Task: estimate the r²SCAN+U result for BiCoPtO6 [P-31c].
Answer: energy above hull (E$_{hull}$) 70 meV/atom, Fermi-level density of states 0.31 per eV per atom, bare Sommerfeld coefficient 6.66 mJ/(mol K²), theoretical density 9.14 g/cc and heat of formation with spin-orbit effects included -0.915 eV/atom

Q: What does r2SCAN give for ZrTiCSe [P-6m2]?
A: The energy above hull (E$_{hull}$) is 29 meV/atom, the E$_{coh}$ is 6.40 eV/atom, the Fermi-level density of states is 0.23 per eV per atom, the bare Sommerfeld coefficient is 2.16 mJ/(mol K²) and the theoretical density is 6.38 g/cc.

Q: What does r2SCAN give for Ta5GaAlSn [Fmmm]?
A: The energy above hull (E$_{hull}$) is 23 meV/atom, the E$_{coh}$ is 6.41 eV/atom, the Fermi-level density of states is 0.58 per eV per atom, the bare Sommerfeld coefficient is 10.88 mJ/(mol K²), the theoretical density is 13.32 g/cc and the heat of formation with spin-orbit effects included is -0.238 eV/atom.

Q: What does r²SCAN+rVV10 give for CuMnSb$_{2}$Se$_{5}$ [Cmc2$_{1}$, no. 36]?
A: The energy above hull (E$_{hull}$) is 49 meV/atom, the E$_{coh}$ is 3.34 eV/atom, the Fermi-level density of states is 0.33 per eV per atom, the bare Sommerfeld coefficient is 7.02 mJ/(mol K²), the theoretical density is 5.85 g/cc and the heat of formation with spin-orbit effects included is -0.366 eV/atom.

Q: What does r2SCAN give for intermetallic Nb$_{2}$Co$_{2}$Au [P4/mbm, no. 127]?
A: The energy above hull (E$_{hull}$) is 12 meV/atom, the E$_{coh}$ is 5.26 eV/atom, the Fermi-level density of states is 0.60 per eV per atom, the bare Sommerfeld coefficient is 7.10 mJ/(mol K²), the theoretical density is 11.27 g/cc and the heat of formation with spin-orbit effects included is -0.131 eV/atom.

Q: What does r2SCAN give for Mn2AgAu6 [C2/m]?
A: The energy above hull (E$_{hull}$) is 41 meV/atom, the E$_{coh}$ is 3.50 eV/atom, the Fermi-level density of states is 0.29 per eV per atom, the bare Sommerfeld coefficient is 6.21 mJ/(mol K²), the theoretical density is 15.17 g/cc and the heat of formation with spin-orbit effects included is -0.189 eV/atom.

Task: estimate the r2SCAN result for scandium ruthenium germanide (Sc$_{4}$Ru$_{3}$Ge) [R-3m, no. 166].
Answer: energy above hull (E$_{hull}$) 16 meV/atom, E$_{coh}$ 5.54 eV/atom, Fermi-level density of states 0.44 per eV per atom, bare Sommerfeld coefficient 8.24 mJ/(mol K²) and theoretical density 6.89 g/cc

Q: What does r2SCAN give for platinum iridium oxide (PtIrO$_{4}$) [Cmmm, no. 65]?
A: The energy above hull (E$_{hull}$) is 29 meV/atom, the E$_{coh}$ is 4.79 eV/atom, the Fermi-level density of states is 0.32 per eV per atom, the bare Sommerfeld coefficient is 4.56 mJ/(mol K²), the theoretical density is 11.56 g/cc and the heat of formation with spin-orbit effects included is -0.791 eV/atom.

Task: estimate the r2SCAN result for LaMn3Si2 [C2/m].
Answer: energy above hull (E$_{hull}$) 38 meV/atom, E$_{coh}$ 4.31 eV/atom, Fermi-level density of states 0.67 per eV per atom, bare Sommerfeld coefficient 9.48 mJ/(mol K²) and theoretical density 5.52 g/cc

Q: What does r2SCAN give for intermetallic PtZn$_{3}$ [I4/mmm, no. 139]?
A: The energy above hull (E$_{hull}$) is 0.0 meV/atom, the E$_{coh}$ is 2.96 eV/atom, the Fermi-level density of states is 0.21 per eV per atom, the bare Sommerfeld coefficient is 2.04 mJ/(mol K²), the theoretical density is 11.66 g/cc and the heat of formation with spin-orbit effects included is -0.426 eV/atom.

Task: estimate the r2SCAN result for intermetallic Ca$_{2}$Rh$_{3}$Al$_{9}$ [Cmcm, no. 63].
Answer: energy above hull (E$_{hull}$) 9 meV/atom, E$_{coh}$ 4.53 eV/atom, Fermi-level density of states 0.35 per eV per atom, bare Sommerfeld coefficient 11.6 mJ/(mol K²) and theoretical density 4.45 g/cc

Q: What does r2SCAN give for intermetallic Ba$_{2}$PdIn$_{4}$Ga$_{3}$ [P-4m2, no. 115]?
A: The energy above hull (E$_{hull}$) is 57 meV/atom, the E$_{coh}$ is 3.15 eV/atom, the Fermi-level density of states is 0.52 per eV per atom, the bare Sommerfeld coefficient is 12.3 mJ/(mol K²) and the theoretical density is 6.74 g/cc.

Task: estimate the r2SCAN result for WIrPt [Imm2].
Answer: energy above hull (E$_{hull}$) 62 meV/atom, E$_{coh}$ 7.22 eV/atom, Fermi-level density of states 0.52 per eV per atom, bare Sommerfeld coefficient 3.69 mJ/(mol K²), theoretical density 21.15 g/cc and heat of formation with spin-orbit effects included -0.275 eV/atom

Task: estimate the r2SCAN result for Ti$_{4}$W$_{2}$C$_{3}$P$_{3}$ [C2/c, no. 15].
Answer: energy above hull (E$_{hull}$) 0.0 meV/atom, E$_{coh}$ 6.54 eV/atom, Fermi-level density of states 0.32 per eV per atom, bare Sommerfeld coefficient 9.0 mJ/(mol K²), theoretical density 7.63 g/cc and heat of formation with spin-orbit effects included -0.888 eV/atom

Task: estimate the r²SCAN+rVV10 result for cobalt niobium sulfide (Co$_{2}$NbS$_{3}$) [P2$_{1}$/m, no. 11].
Answer: energy above hull (E$_{hull}$) 181 meV/atom, E$_{coh}$ 5.00 eV/atom, Fermi-level density of states 0.05 per eV per atom, bare Sommerfeld coefficient 0.66 mJ/(mol K²) and theoretical density 4.84 g/cc

Experimentally, Cu0.70TiS2 (alloy, AgCrSe2 (h.t.) type, R-3m) has a density of 4.04 g/cm³.
Q: What does r2SCAN give for copper titanium sulfide (Cu$_{7}$Ti$_{10}$S$_{20}$) [Cm, no. 8]?
A: The energy above hull (E$_{hull}$) is 51 meV/atom, the E$_{coh}$ is 4.83 eV/atom, the Fermi-level density of states is 0.44 per eV per atom, the bare Sommerfeld coefficient is 38.5 mJ/(mol K²) and the theoretical density is 4.02 g/cc.

Task: estimate the r2SCAN result for FeNiSi [P-62m].
Answer: energy above hull (E$_{hull}$) 35 meV/atom, E$_{coh}$ 5.01 eV/atom, Fermi-level density of states 0.31 per eV per atom, bare Sommerfeld coefficient 2.16 mJ/(mol K²) and theoretical density 6.84 g/cc

Q: What does r2SCAN give for intermetallic CaIrZnSn [Amm2, no. 38]?
A: The energy above hull (E$_{hull}$) is 49 meV/atom, the E$_{coh}$ is 3.99 eV/atom, the Fermi-level density of states is 0.47 per eV per atom, the bare Sommerfeld coefficient is 4.40 mJ/(mol K²), the theoretical density is 8.34 g/cc and the heat of formation with spin-orbit effects included is -0.489 eV/atom.

Q: What does r2SCAN give for intermetallic La$_{6}$ZnIn$_{2}$ [P-62m, no. 189]?
A: The energy above hull (E$_{hull}$) is 42 meV/atom, the E$_{coh}$ is 3.69 eV/atom, the Fermi-level density of states is 0.91 per eV per atom, the bare Sommerfeld coefficient is 19.26 mJ/(mol K²) and the theoretical density is 6.40 g/cc.

Q: What does r2SCAN give for intermetallic SrAg$_{3}$Al$_{2}$ [Pnma, no. 62]?
A: The energy above hull (E$_{hull}$) is 1 meV/atom, the E$_{coh}$ is 3.21 eV/atom, the Fermi-level density of states is 0.43 per eV per atom, the bare Sommerfeld coefficient is 6.12 mJ/(mol K²) and the theoretical density is 5.99 g/cc.

Task: estimate the r2SCAN result for intermetallic Ti$_{3}$Rh$_{4}$Cu [R-3m, no. 166].
Answer: energy above hull (E$_{hull}$) 0.0 meV/atom, E$_{coh}$ 5.72 eV/atom, Fermi-level density of states 0.64 per eV per atom, bare Sommerfeld coefficient 12.08 mJ/(mol K²) and theoretical density 9.08 g/cc

Task: estimate the r2SCAN result for PdGe12Si16P3 [P1].
Answer: energy above hull (E$_{hull}$) 82 meV/atom, E$_{coh}$ 4.22 eV/atom, Fermi-level density of states 0.12 per eV per atom, bare Sommerfeld coefficient 9.3 mJ/(mol K²) and theoretical density 3.79 g/cc

When VO2 (C2/m) is measured, the density is 4.05 g/cm³ (VO2(B)).
Q: What does r²SCAN+U give for vanadium dioxide(B) (VO2)?
A: The energy above hull (E$_{hull}$) is 8 meV/atom, the Fermi-level density of states is 0.25 per eV per atom, the bare Sommerfeld coefficient is 1.77 mJ/(mol K²) and the theoretical density is 4.03 g/cc.

Q: What does r²SCAN+rVV10 give for lanthanum platinum arsenide (La$_{2}$PtAs$_{2}$) [P6$_{3}$/mmc, no. 194]?
A: The energy above hull (E$_{hull}$) is 10 meV/atom, the E$_{coh}$ is 5.74 eV/atom, the Fermi-level density of states is 0.13 per eV per atom, the bare Sommerfeld coefficient is 1.50 mJ/(mol K²), the theoretical density is 8.23 g/cc and the heat of formation with spin-orbit effects included is -1.592 eV/atom.